DFT results

formula; space group; theory; magnetic moment [μB per formula unit]
cubic Ga1 Mn3 O6; Ia3̄; r2SCAN+U; 0.00
triclinic Ac1 O20 Pa9; P1̄; r²SCAN; 8.00
NaLi3(SO4)2; P-3; r²SCAN; 0.00
cubic Co1 Ir1 Ti1 Zr1; F4̄3m; r²SCAN; 1.75
orthorhombic C1 N1 Rb1 S1; Pbcm; r²SCAN; 0.00
orthorhombic Nb1 Rh1 Si1; Pnma; PBEsol; 0.00
L12 Fe3Ni; Pm-3m; PW91; 8.06
tetragonal Mn1 Pd6 Ta1; P4/mmm; HSE06; 4.80